Computed values

Sr2AgPd3Al4 [P-4m2] / PET-OMAD-S (machine-learned potential) / c$_{44}$ 26.08 GPa / polycrystalline Poisson's ratio ν (Hill average) 0.385 / isotropic aggregate V$_{P}$ 4.209 km s⁻¹ / speed of sound (shear waves, polycrystal) 1.820 km s⁻¹ / Debye temperature Θ$_{D}$ from the average sound velocity 225.5 K
CIrMgNi$_{2}$ [P4/mmm] / DFT-LDA / calculated electronic band gap 0.00 eV